{"formula": "covellite CuS(0001) slab", "xc": "RPBE", "remark": "on the Cu side of (0001), next to Cu and S, at a higher saddle than the lowest, with the bond at 1.38 Å", "transition-state energy for splitting O2 in RPBE [eV]": 0.859}